DFT results

According to r2SCAN+rVV10, the barium silver silicide Ba₂AgSi (R3m, #160) (remark: metallic, and in good metals electrons carry most of the heat) has a Debye temperature (ΘD) of 128 K and a minimum lattice thermal conductivity of 0.24 W/m·K.

According to hybrid DFT (HSE06), the europium zinc phosphide EuZn₂P₂ (P3̄m1, #164) has a Debye temperature (ΘD) of 354 K.